First-principles data

Yb2Cu2O5 [#33] was studied in DFT-r2SCAN, where its N_V (300 K) equals 2.6e+20 cm^-3, its spacing between the uppermost valence band and the next one of like spin equals 0.00 eV and its energy separation between the spin-up and spin-down valence-band maxima equals 0.51 eV.